PBEsol gives Al1 As3 B1 Ga1 (P3m1, trigonal) a lowest optical phonon at the zone centre (negative if imaginary) of 58.43 cm⁻¹. LDA gives Br1 Cs1 H2 Sn1 (Cm, monoclinic) a lowest optical phonon at the zone centre (negative if imaginary) of 48.15 cm⁻¹. PET-OMat-S (machine-learned potential) gives Al1 In3 P3 Sb1 (R3m, rhombohedral) a lowest optical phonon at the zone centre (negative if imaginary) of 36.55 cm⁻¹. MACE-MPA-0 (machine-learned potential) gives Na2 Nb1 O4 Tl1 (I-42m, tetragonal) (remark: doubtful: it relaxed to a cell whose proportions differ from the given one's by over 8%) a lowest optical phonon at the zone centre (negative if imaginary) of 49.74 cm⁻¹. MACE-MPA-0 (machine-learned potential) gives Ni2 Ti2 Zn3 (C2/m, monoclinic) a lowest optical phonon at the zone centre (negative if imaginary) of 95.00 cm⁻¹. r2SCAN predicts that Cd5 S4 Se2 Zn1 (Pmm2, orthorhombic) has a lowest optical phonon at the zone centre (negative if imaginary) of 33.85 cm⁻¹, a mean electronic relative permittivity of 5.842 and a long-wavelength refractive index (mean over directions) of 2.417. PBEsol predicts that LiCa2AgBr6 (R3) (+4.5% uniaxial strain along [1-100], other dimensions held) has a lowest optical phonon at the zone centre (negative if imaginary) of 38.16 cm⁻¹. PET-OMAD-S (machine-learned potential) gives As2 Ga1 In5 P4 (C2, monoclinic) a lowest optical phonon at the zone centre (negative if imaginary) of 58.28 cm⁻¹. MACE-MPA-0 (machine-learned potential) predicts that As1 La1 Ni1 (I41md, tetragonal) has a lowest optical phonon at the zone centre (negative if imaginary) of 71.69 cm⁻¹. PBEsol predicts that Al2 In1 N4 Sc1 (P-4m2, tetragonal) (at p = 7.5 GPa) has a lowest optical phonon at the zone centre (negative if imaginary) of 112.6 cm⁻¹. PBEsol gives Al4 Cu2 Ir1 Ru1 (P3m1, trigonal) a lowest optical phonon at the zone centre (negative if imaginary) of 64.99 cm⁻¹. PET-OMat-S (machine-learned potential) gives Al2 Ga4 P1 Sb5 (P3m1, trigonal) a lowest optical phonon at the zone centre (negative if imaginary) of 28.99 cm⁻¹. LDA gives Rb2PdO2 (Immm) a lowest optical phonon at the zone centre (negative if imaginary) of 73.63 cm⁻¹. PBEsol gives CuBS2 (I-42d) a lowest optical phonon at the zone centre (negative if imaginary) of 103.2 cm⁻¹, a mean electronic relative permittivity of 8.666 and a long-wavelength refractive index (mean over directions) of 2.944. LDA predicts that Br1 O1 Sr1 (C2/m, monoclinic) (constrained to the CaOBr lattice) has a lowest optical phonon at the zone centre (negative if imaginary) of 62.05 cm⁻¹. SevenNet-0 (machine-learned potential) predicts that Ba3 Hf2 O7 (I4/mmm, tetragonal) has a lowest optical phonon at the zone centre (negative if imaginary) of 60.40 cm⁻¹. PET-OMat-S (machine-learned potential) gives Au2In2BiSb (P-4m2) a lowest optical phonon at the zone centre (negative if imaginary) of 37.70 cm⁻¹. r2SCAN predicts that Ac1 Cs1 Se1 Te1 (R3m, rhombohedral) (-2.4% [0001] uniaxial strain, lateral dimensions fixed) has a lowest optical phonon at the zone centre (negative if imaginary) of 52.43 cm⁻¹. PBEsol predicts that Be4 Mg1 S2 Se3 (Imm2, orthorhombic) (constrained to the CdBe4S2Se3 lattice) has a lowest optical phonon at the zone centre (negative if imaginary) of 60.47 cm⁻¹, a mean electronic relative permittivity of 5.644 and a long-wavelength refractive index (mean over directions) of 2.376. r2SCAN gives La1 Na1 Se4 Sr2 (P2/m, monoclinic) (biaxially strained by -1.5% in the (001) plane, cell otherwise fixed) a lowest optical phonon at the zone centre (negative if imaginary) of 64.62 cm⁻¹, a mean electronic relative permittivity of 5.179 and a long-wavelength refractive index (mean over directions) of 2.276. PET-OMat-S (machine-learned potential) predicts that Fe8 Nb3 Zn1 (P3m1, trigonal) (remark: not the ground state) has a lowest optical phonon at the zone centre (negative if imaginary) of 98.80 cm⁻¹. PBEsol predicts that Al5 Cu4 Ru1 (P4/m, tetragonal) has a lowest optical phonon at the zone centre (negative if imaginary) of 100.2 cm⁻¹, a resistivity from phonons at 300 K (in the basal plane) of 13.21 μΩ cm, a resistivity from phonons at 300 K (along c) of 11.95 μΩ cm, an electron-phonon coupling constant λ of 0.228 and an electrons' mean free path at 300 K of 17.48 nm. r2SCAN predicts that Cd4 S1 Se2 Te3 Zn2 (P1, triclinic) (+2% isotropic strain within the (100) plane) has a lowest optical phonon at the zone centre (negative if imaginary) of 36.62 cm⁻¹. PET-OMat-S (machine-learned potential) predicts that Ga2Al3Sb3As2 (Imm2) has a lowest optical phonon at the zone centre (negative if imaginary) of 52.52 cm⁻¹. HSE06 gives cubic Laves phase YIr2 a lowest optical phonon at the zone centre (negative if imaginary) of 36.11 cm⁻¹. LDA predicts that Ga2 Se2 Te1 (R-3m, rhombohedral) (+1% isotropic strain within the (0001) plane) has a lowest optical phonon at the zone centre (negative if imaginary) of -40.07 cm⁻¹. r2SCAN predicts that Ag1 Cd1 Cl3 (P-31m, trigonal) has a lowest optical phonon at the zone centre (negative if imaginary) of 21.76 cm⁻¹, a mean electronic relative permittivity of 3.557, a long-wavelength refractive index (mean over directions) of 1.886 and a birefringence (extraordinary less ordinary index) of -0.121. HSE06 predicts that AgCu2Sn4 (C2/m) has a lowest optical phonon at the zone centre (negative if imaginary) of 50.73 cm⁻¹. r2SCAN predicts that Bi1 I6 In2 Rb1 (R3, rhombohedral) has a lowest optical phonon at the zone centre (negative if imaginary) of 22.26 cm⁻¹. r2SCAN predicts that Ga1 Na1 O4 Zn2 (I-42m, tetragonal) (+2% isotropic strain within the (110) plane) has a lowest optical phonon at the zone centre (negative if imaginary) of 143.3 cm⁻¹, a mean electronic relative permittivity of 3.619 and a long-wavelength refractive index (mean over directions) of 1.902. PBEsol predicts that Cd1 In2 O6 Zn2 (R3m, rhombohedral) has a lowest optical phonon at the zone centre (negative if imaginary) of 41.51 cm⁻¹. PET-OMat-S (machine-learned potential) gives Co4 Ni2 Ta1 Ti1 (Pmm2, orthorhombic) a lowest optical phonon at the zone centre (negative if imaginary) of 138.2 cm⁻¹.